We ran DFT (PBEsol) on monoclinic Co2Fe4Ti7 (space group C2/m) and found that its shortest distance from Fe to its first shell of neighbours is 2.347 Å and its longest distance from Fe to its first shell of neighbours is 2.913 Å.